Calculated properties

Task: estimate the DFT-r2SCAN result for orthorhombic rhodium zinc boride Rh₆Zn₅B (Immm).
Answer: states at the Fermi level 0.43 per eV per atom

Task: estimate the DFT-r2SCAN result for tetragonal ytterbium copper antimonide YbCuSb₂ (P4/nmm).
Answer: states at the Fermi level 0.60 per eV per atom

Task: estimate the DFT-r2SCAN result for tetragonal Ta-Nb-In compound TaNb₁₄In (P4/mmm).
Answer: states at the Fermi level 1.12 per eV per atom

Task: estimate the DFT-r2SCAN result for tetragonal Y-Pd-Ag compound Y₂Pd₅Ag (I4/mmm).
Answer: states at the Fermi level 0.18 per eV per atom

Q: What does DFT-r2SCAN give for monoclinic Sr-In-Sn compound Sr₃In₄Sn₂ (C2/m)?
A: The states at the Fermi level is 0.21 per eV per atom.

Task: estimate the r2SCAN+rVV10 result for orthorhombic lanthanum nickel telluride La₄NiTe₃ (Cmmm).
Answer: states at the Fermi level 0.68 per eV per atom

Q: What does DFT-r2SCAN give for tetragonal copper phosphide Cu₄P (I4̄2m)?
A: The states at the Fermi level is 0.19 per eV per atom.

Q: What does DFT-r2SCAN give for rhombohedral iron iridium silicide Fe₃IrSi₄ (R3)?
A: The states at the Fermi level is 0.46 per eV per atom.